Compound; Space group; Theory; Unit-cell volume (12 atoms) [Å³]
Mg2ZnSeTe2; No. 119; PET-MAD-S 1.6 (machine-learned potential); 353.2